Simulation summary

Calculations on Y2GaAlGe [Pmmn] with r2SCAN yield a L* of 75, an a* of 0.00, a CIELAB b* of 8 and a CIELAB chroma of 8.

Calculations on Hg4InBr [P-1] with r2SCAN yield a L* of 77, an a* of 1, a CIELAB b* of -1 and a CIELAB chroma of 2.

With r2SCAN, we obtain for Sc5TiPd6 [Immm] a L* of 69, an a* of 17, a CIELAB b* of 19 and a CIELAB chroma of 26.

Calculations on Sr2Pd2In3 [C2/m] with r2SCAN yield a L* of 79, an a* of 0.00, a CIELAB b* of 6 and a CIELAB chroma of 6.

Calculations on Mg6Zn5Sn [Immm] with r2SCAN yield a L* of 90, an a* of -1, a CIELAB b* of -3 and a CIELAB chroma of 4.

Calculations on Sc4In3Ga [P4/mmm] with r2SCAN yield a L* of 75, an a* of 0.00, a CIELAB b* of -2 and a CIELAB chroma of 3.

With r2SCAN, we obtain for ScAu [Pnma] a L* of 75, an a* of 1, a CIELAB b* of 9 and a CIELAB chroma of 9.

Calculations on TiV2C2 [Immm] with r2SCAN yield a L* of 78, an a* of -4, a CIELAB b* of 7 and a CIELAB chroma of 8.

With r²SCAN+rVV10, we obtain for Pd3Te8 [R-3] a L* of 82, an a* of 0.00, a CIELAB b* of 1 and a CIELAB chroma of 1.

With r2SCAN, we obtain for SrNb2As2 [I4/mmm] a L* of 72, an a* of 2, a CIELAB b* of -2 and a CIELAB chroma of 3.

With r2SCAN, we obtain for ScHf2Ga9 [P4/mmm] a L* of 81, an a* of 0.00, a CIELAB b* of -4 and a CIELAB chroma of 4.

Calculations on TaNb2Si2 [P4/mbm] with r2SCAN yield a L* of 78, an a* of 1, a CIELAB b* of 7 and a CIELAB chroma of 7.

With r2SCAN, we obtain for CaNi5Ga7 [Imm2] a L* of 76, an a* of 4, a CIELAB b* of 3 and a CIELAB chroma of 5.

Calculations on La4Pb3 [I-43d] with r2SCAN yield a L* of 73, an a* of 2, a CIELAB b* of 2 and a CIELAB chroma of 3.

Calculations on Ti4CBi2N [P-3m1] with r2SCAN yield a L* of 78, an a* of 0.00, a CIELAB b* of 5 and a CIELAB chroma of 5.

With r2SCAN, we obtain for TiAg3Zn12 [P4/mmm] a L* of 89, an a* of -3, a CIELAB b* of 2 and a CIELAB chroma of 3.

With r2SCAN, we obtain for LaNi4Ge2 [I4/mcm] a L* of 74, an a* of 5, a CIELAB b* of 3 and a CIELAB chroma of 6.

Calculations on Ca2PtSn3 [Cm] with r2SCAN yield a L* of 79, an a* of 0.00, a CIELAB b* of 0.00 and a CIELAB chroma of 0.00.

With r2SCAN, we obtain for YAgZn2 [Cmcm] a L* of 78, an a* of 1, a CIELAB b* of 4 and a CIELAB chroma of 4.

With r2SCAN, we obtain for Ba2Ga3Al5 [P-4m2] a L* of 83, an a* of -1, a CIELAB b* of -3 and a CIELAB chroma of 3.

With r2SCAN, we obtain for Y2TaC2 [C2/c] a L* of 65, an a* of 2, a CIELAB b* of 0.00 and a CIELAB chroma of 3.

Calculations on Ni7Ge2Si [I4/mmm] with r2SCAN yield a L* of 82, an a* of 0.00, a CIELAB b* of 10 and a CIELAB chroma of 10.

Calculations on Mn2Cm2O7 [Fd-3m] with r²SCAN+U yield a L* of 55, an a* of 2, a CIELAB b* of 0.00 and a CIELAB chroma of 2.

Calculations on La2PdAu4Ga3 [P-4m2] with r2SCAN yield a L* of 79, an a* of -2, a CIELAB b* of 6 and a CIELAB chroma of 7.